Computed values

When interstitial Si in olivine-type Mg2SiS4 [Pnma] is calculated with r²SCAN with HSE06 band edges, the (-2/-1) thermodynamic transition level above the valence band edge is 3.46 eV and the (-2/-1) thermodynamic transition level below the conduction band edge is 0.57 eV.
We ran r²SCAN+rVV10 with HSE06 band edges on N on Se's site in ScSbSe3 [P21/m] (site 2e at 0.78 0.25 0.51) and found that its (-1/0) thermodynamic transition level above the valence band edge is 0.03 eV and its (-1/0) thermodynamic transition level below the conduction band edge is 1.10 eV.
We ran r2SCAN meta-GGA on I on O's site in amorphous Ga2O3 (mean over sites) (remark: the same calculation in HSE06 failed its lab check; a learned potential made the glass) and found that its (-1/+1) thermodynamic transition level above the valence band edge is 2.94 eV.
We ran r²SCAN+rVV10 with HSE06 band edges on F on Se's site in AgCdInSe3 [Cm] (site 2a at 0.5 0 0.25) and found that its (0/+1) thermodynamic transition level above the valence band edge is 0.73 eV and its (0/+1) thermodynamic transition level below the conduction band edge is 0.01 eV.
When a native I interstitial in Li2(OH)I [Pnma] is calculated with r²SCAN with HSE06 band edges, the (0/+1) thermodynamic transition level above the valence band edge is 1.66 eV, the (0/+1) thermodynamic transition level below the conduction band edge is 3.79 eV, the (-1/0) thermodynamic transition level above the valence band edge is 1.97 eV and the (-1/0) thermodynamic transition level below the conduction band edge is 3.48 eV.
When Al on Hf's site in HfTiO4 [P2/c] is calculated with HSE06 hybrid DFT (remark: further charges may be stable), the (-1/0) thermodynamic transition level above the valence band edge is 0.85 eV and the (-1/0) thermodynamic transition level below the conduction band edge is 3.98 eV.
When Pd at the Si position in a-Si0.4286N0.5714 (mean over sites) is calculated with HSE06 hybrid DFT (remark: this method failed its lab check in oxides; a learned potential made the glass), the (-1/0) thermodynamic transition level above the valence band edge is 1.19 eV, the (-1/0) thermodynamic transition level below the conduction band edge is 3.01 eV, the (-2/-1) thermodynamic transition level above the valence band edge is 1.92 eV, the (-2/-1) thermodynamic transition level below the conduction band edge is 2.29 eV, the (-3/-2) thermodynamic transition level above the valence band edge is 3.14 eV and the (-3/-2) thermodynamic transition level below the conduction band edge is 1.07 eV.
When Cr vacancy in C9H6CrO3 [P21/m] is calculated with DD-RSH-CAM, the (-1/0) thermodynamic transition level above the valence band edge is 1.94 eV, the (-1/0) thermodynamic transition level below the conduction band edge is 3.98 eV, the (-2/-1) thermodynamic transition level above the valence band edge is 4.64 eV and the (-2/-1) thermodynamic transition level below the conduction band edge is 1.28 eV.
When a H interstitial in Mg3Te2Se [Cc] is calculated with HSE06 hybrid DFT, the (-1/+1) thermodynamic transition level above the valence band edge is 1.47 eV and the (-1/+1) thermodynamic transition level below the conduction band edge is 1.74 eV.
We ran r²SCAN with HSE06 band edges on a H interstitial in L21 Fe2TiSi and found that its (0/+1) thermodynamic transition level above the valence band edge is 1.92 eV and its (0/+1) thermodynamic transition level below the conduction band edge is 0.01 eV.
When O at the As position in MgSnAsP [I2_12_12_1] is calculated with r²SCAN+rVV10 with HSE06 band edges, the (0/+1) thermodynamic transition level above the valence band edge is 0.58 eV, the (0/+1) thermodynamic transition level below the conduction band edge is 1.14 eV, the (-1/0) thermodynamic transition level above the valence band edge is 0.91 eV and the (-1/0) thermodynamic transition level below the conduction band edge is 0.80 eV.
We ran r²SCAN with HSE06 band edges on W at the Ta position in AgTaS3 [Cmcm] and found that its (0/+1) thermodynamic transition level above the valence band edge is 0.33 eV and its (0/+1) thermodynamic transition level below the conduction band edge is 0.06 eV.
When a H interstitial in chalcopyrite CdSnAs2 is calculated with HSE06 hybrid DFT, the (0/+1) thermodynamic transition level above the valence band edge is 0.28 eV and the (0/+1) thermodynamic transition level below the conduction band edge is 0.00 eV.
When Pt on In's site in amorphous In2O3 (mean over sites) is calculated with HSE06 hybrid DFT (remark: this method failed its lab check; a learned potential made the glass; only 2 of 6 sites gave a value), the (-2/-1) thermodynamic transition level above the valence band edge is 3.52 eV, the (-2/-1) thermodynamic transition level below the conduction band edge is -1.37 eV, the (-3/-2) thermodynamic transition level above the valence band edge is 2.95 eV, the (-3/-2) thermodynamic transition level below the conduction band edge is -0.80 eV, the (-3/-1) thermodynamic transition level above the valence band edge is 3.24 eV and the (-3/-1) thermodynamic transition level below the conduction band edge is -1.08 eV.
When the P vacancy in Zn2Sn2AsP3 [C2] (site 4c at 0.25 0.26 0.77) is calculated with DD-RSH-CAM (remark: further charges may be stable), the (0/+1) thermodynamic transition level above the valence band edge is 0.64 eV, the (0/+1) thermodynamic transition level below the conduction band edge is 0.82 eV, the (-1/0) thermodynamic transition level above the valence band edge is 0.96 eV and the (-1/0) thermodynamic transition level below the conduction band edge is 0.50 eV.
We ran HSE06 hybrid DFT on Sc at the Hf position next to a Li interstitial in monoclinic HfO2 and found that its (0/+1) thermodynamic transition level above the valence band edge is 0.32 eV and its (0/+1) thermodynamic transition level below the conduction band edge is 5.37 eV.